Simulation summary

At the r²SCAN+rVV10 level, HgLiCsS2 (I-4m2) shows a calculated density of 5.32 g/cm³, an E_hull (compound itself excluded from the hull) of 8 meV per atom and a cohesive energy (E_coh) of 2.92 eV/atom.

According to DFT-PBE, GaPtTm (P-62m) has a calculated density of 12.43 g/cm³, an E_hull (compound itself excluded from the hull) of 10 meV per atom and an electronic DOS g(EF) of 0.68 per eV per atom.

According to DFT-PBE, CsCrSe2 (Fd-3m) has a calculated density of 5.30 g/cm³, an E_hull (compound itself excluded from the hull) of 178 meV per atom and a cohesive energy (E_coh) of 3.13 eV/atom.

At the DFT-r2SCAN level, Fe2Zr5H12 (Cmmm) shows a calculated density of 5.82 g/cm³, an E_hull (compound itself excluded from the hull) of 36 meV per atom, a cohesive energy (E_coh) of 3.93 eV/atom and an electronic DOS g(EF) of 0.16 per eV per atom.

According to DFT-r2SCAN, Rb2LiYF6 (Fm-3m) has a calculated density of 4.08 g/cm³, an E_hull (compound itself excluded from the hull) of 30 meV per atom and a cohesive energy (E_coh) of 4.85 eV/atom.

At the DFT-r2SCAN level, Ag3Ba2Ge5 (P42/mcm) shows a calculated density of 6.91 g/cm³, a cohesive energy (E_coh) of 3.54 eV/atom and an electronic DOS g(EF) of 0.335 per eV per atom.

When NiSb (P63/mmc) is measured, the density is 8.75 g/cm³ (300 K). According to r²SCAN+rVV10, breithauptite (NiSb) (P63/mmc) has a calculated density of 8.85 g/cm³, an E_hull (compound itself excluded from the hull) of -81 meV per atom, a cohesive energy (E_coh) of 4.13 eV/atom and an electronic DOS g(EF) of 0.42 per eV per atom.

At the r²SCAN+U level, Ca2CrSbO6 (P-31c) shows a calculated density of 4.65 g/cm³ and an E_hull (compound itself excluded from the hull) of 38 meV per atom.

At the DFT-PBE level, Cr2CeB6 (Immm) shows a calculated density of 6.15 g/cm³, an E_hull (compound itself excluded from the hull) of -34 meV per atom, a cohesive energy (E_coh) of 6.19 eV/atom and an electronic DOS g(EF) of 0.37 per eV per atom.

According to optB86b-vdW, GeTaS2 (P63/mmc) has a calculated density of 6.79 g/cm³ and an electronic DOS g(EF) of 0.35 per eV per atom.

At the r²SCAN+U+rVV10 level, Rb2CrCl6 (Fm-3m) shows a calculated density of 3.12 g/cm³ and an E_hull (compound itself excluded from the hull) of 53 meV per atom.

In experiments on unstrained CdTe (F-43m), the density is 6 g/cm³ (300 K). According to DFT-PBEsol, zinc-blende cadmium telluride (F-43m) (under biaxial strain of +1.5% in the (001) plane) has a calculated density of 5.749 g/cm³, a mean distance to the closest neighbouring atom of 2.825 Å, a minimum first-shell distance around Te of 2.825 Å, a longest Te bond length in the first coordination shell of 2.825 Å and an out-of-plane strain ε⊥ for the (001) orientation of -2.050 %.

According to DFT-r2SCAN, TiAlNaO4 (Pm) (NM calculation) has a calculated density of 3.89 g/cm³ and a cohesive energy (E_coh) of 5.95 eV/atom.

According to rev-vdW-DF2, BiNaO2 (Pm) has a calculated density of 7.15 g/cm³ and an E_hull (compound itself excluded from the hull) of 53 meV per atom.

At the DFT-r2SCAN level, CuIrTeSe3 (P21) shows a calculated density of 8.57 g/cm³, a cohesive energy (E_coh) of 3.73 eV/atom and an electronic DOS g(EF) of 0.099 per eV per atom.

At the r²SCAN+rVV10 level, NaCsTe3 (Cmc21) (NM calculation) shows a calculated density of 4.72 g/cm³ and a cohesive energy (E_coh) of 2.63 eV/atom.

According to DFT-r2SCAN, V2Be3As (P63/mmc) has a calculated density of 5.40 g/cm³, a cohesive energy (E_coh) of 4.24 eV/atom and an electronic DOS g(EF) of 0.37 per eV per atom.

At the DFT-r2SCAN level, Hg9Te5 (P3m1) shows a calculated density of 8.66 g/cm³, a cohesive energy (E_coh) of 1.20 eV/atom and an electronic DOS g(EF) of 0.19 per eV per atom.

At the DFT-r2SCAN level, AlGa5SbAs5 (P2) shows a calculated density of 5.083 g/cm³, a mean distance to the closest neighbouring atom of 2.473 Å, a unit-cell edge length a of 5.750 Å, a b-axis lattice constant of 5.752 Å, a c of 9.079 Å and an interaxial angle β in the conventional cell of 108.5 deg.

Experimentally, FeSbO4 (rutile, P42/mnm) has a density of 6 g/cm³ (powder). At the r²SCAN+U level, FeSbO4 (I41/a) shows a calculated density of 6.01 g/cm³ and an E_hull (compound itself excluded from the hull) of -80 meV per atom.

As measured, Al2Si2O7 (metakaolinite) has a density of 2.6 g/cm³ (298 K). According to DFT-r2SCAN, Al2Si2O7 (P-31m) has a calculated density of 3.01 g/cm³, an E_hull (compound itself excluded from the hull) of 23 meV per atom and a cohesive energy (E_coh) of 6.44 eV/atom.

In the lab, Sn2Cs2O3 (orthorhombic, Pnma) shows a density of 4.84 g/cm³. At the r²SCAN+rVV10 level, Sn2Cs2O3 (Pm-3m) shows a calculated density of 5.11 g/cm³, an E_hull (compound itself excluded from the hull) of 29 meV per atom and a cohesive energy (E_coh) of 4.03 eV/atom.

As measured, Li2SiF6 (P321) has a density of 2.8 g/cm³ (hexagonal). At the DFT-r2SCAN level, lithium hexafluorosilicate (P321) shows a calculated density of 2.99 g/cm³, an E_hull (compound itself excluded from the hull) of -78 meV per atom and a cohesive energy (E_coh) of 4.84 eV/atom.

At the r²SCAN+U level, CoBeCl4 (I-4) shows a calculated density of 2.45 g/cm³ and an E_hull (compound itself excluded from the hull) of 25 meV per atom.

According to DFT-r2SCAN, SnLi (Fd-3m) has a calculated density of 4.52 g/cm³, a cohesive energy (E_coh) of 2.57 eV/atom and an electronic DOS g(EF) of 0.30 per eV per atom.

At the DFT-r2SCAN level, FeSi2S5 (C2221) shows a calculated density of 2.65 g/cm³, an E_hull (compound itself excluded from the hull) of 33 meV per atom and a cohesive energy (E_coh) of 4.27 eV/atom.

According to DFT-r2SCAN, InPt2Eu2 (C2/c) has a calculated density of 11.28 g/cm³, an E_hull (compound itself excluded from the hull) of -5 meV per atom, a cohesive energy (E_coh) of 4.63 eV/atom and an electronic DOS g(EF) of 0.64 per eV per atom.

According to DFT-r2SCAN, PbNiLu (Pnma) has a calculated density of 12.16 g/cm³, an E_hull (compound itself excluded from the hull) of 11 meV per atom, a cohesive energy (E_coh) of 4.36 eV/atom and an electronic DOS g(EF) of 0.41 per eV per atom.

According to DFT-PBE, ZrLaSb (P4/nmm) has a calculated density of 6.88 g/cm³, an E_hull (compound itself excluded from the hull) of 25 meV per atom, a cohesive energy (E_coh) of 5.20 eV/atom and an electronic DOS g(EF) of 0.89 per eV per atom.

At the DFT-r2SCAN level, MnTiAs (P4/nmm) shows a calculated density of 6.81 g/cm³, an E_hull (compound itself excluded from the hull) of 30 meV per atom, a cohesive energy (E_coh) of 4.32 eV/atom and an electronic DOS g(EF) of 0.41 per eV per atom.

At the r²SCAN+rVV10 level, ReWNa2O6 (P21/c) shows a calculated density of 7.59 g/cm³, an E_hull (compound itself excluded from the hull) of 27 meV per atom, a cohesive energy (E_coh) of 5.70 eV/atom and an electronic DOS g(EF) of 0.11 per eV per atom.

According to r²SCAN+rVV10, MgSO3·5H2O (P1) has a calculated density of 1.73 g/cm³ and a cohesive energy (E_coh) of 3.86 eV/atom.